DFT results

We ran DFT (PBE) on YZrTaV in Pmm2, #25 and found that its volume of the conventional unit cell (4 atoms) is 84.51 Å³ and its volume per atom is 21.13 Å³.
When LiAgCu in P3m1, #156 is calculated with HSE06 hybrid DFT, the volume of the conventional unit cell is 45.08 Å³, the number of formula units Z is 1 and the volume per atom is 15.03 Å³.
We ran HSE06 hybrid DFT on TiZr$_{2}$CrN$_{4}$ in R3m, #160 and found that its volume of the conventional unit cell (hexagonal axes, Z = 3) is 251.9 Å³.
When CoSnF$_{7}$ in P-1, #2 is calculated with r2SCAN+U+rVV10, the volume of the conventional unit cell is 478.1 Å³, the number of atoms in the cell is 36 and the volume per atom is 13.28 Å³.
When Ge$_{3}$Sn$_{3}$Si$_{2}$ in Cm, #8 is calculated with DFT (PBEsol), the volume of the conventional unit cell is 417.0 Å³ and the number of formula units Z is 2.
When Ti$_{2}$Rh$_{5}$Cu$_{2}$Al$_{5}$ in P4mm, #99 is calculated with SevenNet-l3i5 (machine-learned potential), the volume of the conventional unit cell is 195.2 Å³, the number of atoms in the cell is 14 and the volume per atom is 13.94 Å³.
When Bi2Ti2Po2S3 in P-6m2 is calculated with rev-vdW-DF2, the volume of the conventional unit cell is 222.1 Å³ and the number of atoms in the cell is 9.
When Ag$_{2}$MnHfS$_{4}$ in Pm, #6 is calculated with r2SCAN+rVV10, the volume of the conventional unit cell (8 atoms) is 161.5 Å³.